First-principles data

PBEsol+DMFT run on C2GeNb4Sb in P-6m2 finished: coefficient of the T-linear term in the electronic heat capacity = 12.568 mJ/(mol K²)